Computed values

Calculations on Cs₃K₂InCl₆ (C2/m, monoclinic) with hybrid DFT (HSE06) yield a calculated Eg^dir of 4.29 eV and a calculated band gap including spin-orbit coupling of 4.08 eV.

With DFT (r2SCAN), we obtain for zinc-blende InSb (F-43m) a density of 5.58 g/cm^3, a decomposition energy (negative if stable) of -234 meV/atom and a total density of states (TDOS) at EF of 0.00 per eV per atom. In the lab, it shows a density of 5.775 g/cm³ (cubic, 300 K).